{"compound": "orthorhombic K2 Pd3 Se4", "space_group": "Fddd, No. 70", "method": "r2SCAN+rVV10", "volume [Å³ per atom]": 25}
{"compound": "AuS2Cl", "space_group": "C2221", "system": "+1% uniaxial strain along [100]", "method": "DD-r2SCANH", "computed smallest direct gap [eV]": 2.045, "median energy of the optical transitions [eV]": 3.533}
{"compound": "orthorhombic Au3 Ca2 Ga2", "space_group": "Cmcm, No. 63", "system": "(1 1 2) face", "method": "r²SCAN", "work function [eV]": 3.6}
{"compound": "monoclinic Ga4 Se7 Sn1", "space_group": "Pc, No. 7", "system": "(0 1 0) face", "method": "r2SCAN+rVV10", "surface ionization energy [eV]": 5.7}
{"compound": "hexagonal Bi3 Sb3 Zr10", "space_group": "P-62m, No. 189", "method": "r²SCAN", "quadrupole coupling size (Sb) [MHz]": 132, "highest NQR line (Sb) [MHz]": 37.0}
{"compound": "monoclinic As2 Bi1 Se3 Y6", "space_group": "C2/m, No. 12", "method": "r2SCAN+rVV10", "colour CIELAB (L*)": 55, "colour CIELAB (a*)": -1, "colour CIELAB (b*)": -11, "colour CIELAB (C*)": 11}
{"compound": "film of rhombohedral bismuth (01-12) on orthorhombic ScAlN2 (110) [wurtzite (10-10)]", "method": "r2SCAN+rVV10 with HSE06 band edges", "remark": "this method failed a lab check: a barrier's change between two metals on one substrate", "electron barrier [eV]": 2.24, "hole barrier [eV]": 1.97}
{"compound": "tetragonal Nb2 Si2 V1", "space_group": "P4/mbm, No. 127", "method": "r²SCAN", "interband ε2 (3 eV)": 14, "interband ε2 (5 eV)": 12}
{"compound": "orthorhombic Al1 B1 Ga1 Sb3", "space_group": "Imm2, No. 44", "method": "LAK", "energy of formation [eV per atom]": 0.1}
{"compound": "molybdenite (moly disulfide)", "space_group": "P63/mmc, No. 194", "method": "r2SCAN+rVV10", "barrier to sliding [meV/Å²]": 2.47, "barrier to sliding, at the harder gap if there are two [meV/Å²]": 2.47}
{"compound": "cubic La3 O1 Sn1", "space_group": "Pm-3m, No. 221", "system": "(001)-plane biaxial strain: +1.6%", "method": "LDA", "remark": "without LO-TO splitting", "top optical phonon [cm⁻¹]": 387}
{"compound": "tetragonal Ag6 In1 Mg2", "space_group": "P42/mnm, No. 136", "method": "r²SCAN", "unscreened plasma energy of free electrons [eV]": 6.89, "lowest plasmon [eV]": 7.89, "plasmonic quality −ε1/ε2 at 633 nm": 1.2, "sunlight absorbed by an opaque piece [%]": 18, "daylight through a 10 nm film [%]": 31, "width of hyperbolic range [eV]": 0.00}
{"compound": "tetragonal Cu1 Mg30 O32 Zn1", "space_group": "P4/mmm, No. 123", "method": "r²SCAN", "nearest neighbours (Mg–O) [Å]": 2.01, "nearest neighbours (Cu–O) [Å]": 2.07, "nearest neighbours (Zn–O) [Å]": 2.13}
{"compound": "triclinic C22H26CdN8O6", "space_group": "P-1, No. 2", "method": "r2SCAN+rVV10", "hole mass (at 2° from b) [m_e]": 4.0}
{"compound": "tetragonal ordered CdTe0.5Se0.5", "space_group": "P-4m2, No. 115", "system": "vanadium atom occupying a cadmium lattice site", "method": "HSE06", "transition level above valence band (+1/0) [eV]": 0.75, "transition level below conduction band (+1/0) [eV]": 0.60}
{"compound": "tetragonal lanthanum oxytelluride (La2O2Te)", "space_group": "I4/mmm, No. 139", "method": "r2SCAN+D4", "energy of formation [eV per atom]": -3.3}
{"compound": "tetragonal Ga2 Mg1 N4 Si1", "space_group": "I-42m, No. 121", "method": "r²SCAN", "net moment [μB per atom]": 0.0}
{"compound": "tetragonal B1 Cu1 Hg1 Te4 Zn1", "space_group": "I-4, No. 82", "method": "r²SCAN", "mean electron mass [electron masses]": 0.09}
{"compound": "Al5InAs6", "space_group": "P-31m", "method": "PET-OMat-S (machine-learned potential)", "lowest optical phonon at the zone centre (negative if imaginary) [cm⁻¹]": 49.70}
{"compound": "β-antimony dioxide", "space_group": "C2/c, No. 15", "experiment": "SbO2 (phase not stated): refractive index 2 (at 589 nm, 298 K)", "method": "r2SCAN shifted to the HSE06 gap", "refractive index at long wavelengths": 2.14, "electronic permittivity": 4.56, "refractive index at 589 nm": 2.20, "birefringence at long wavelengths": 0.122, "birefringence at 589 nm": 0.138, "Abbe number": 24}
{"compound": "triclinic C20H26MnN4O12S2", "space_group": "P-1, No. 2", "method": "HSE06", "computed least direct gap [eV]": 2.39}
{"compound": "Tl2SnS3", "space_group": "P-1", "method": "r2SCAN+rVV10", "field gradient Vzz (Sn) [×10²¹ V/m²]": 11.7, "field gradient's asymmetry (Sn)": 0.90}
{"compound": "cubic Li1 Mg1 Na3 O12 S3", "space_group": "Ia-3, No. 206", "method": "r²SCAN", "density [g/cm³]": 2.99, "cohesive energy [eV/atom]": 4.48}
{"compound": "W4Re3CN2", "space_group": "P3m1", "method": "r²SCAN", "energy of formation [eV per atom]": -0.2}